Calculated properties

Formula	Space group	Method	Result
triclinic Zr2ON2	P1	r²SCAN	Zr 4d orbital occupancy per atom 1.9; barycentre of the filled part of the Zr 4d band referenced to the valence band edge Ev -3.14 eV; O 2p orbital occupancy per atom 5.0; barycentre of the filled part of the O 2p band referenced to the valence band edge Ev -3.81 eV; N 2p orbital occupancy per atom 4.2; barycentre of the filled part of the N 2p band referenced to the valence band edge Ev -2.08 eV
tetragonal SmCo2B2	I4/mmm	r²SCAN	Sm 5d orbital occupancy per atom 2.1; occupied Sm 5d band center relative to the Fermi level -3.08 eV; Co 3d orbital occupancy per atom 7.8; occupied Co 3d band center relative to the Fermi level -2.39 eV; B 2p orbital occupancy per atom 2.5; occupied B 2p band center relative to the Fermi level -3.45 eV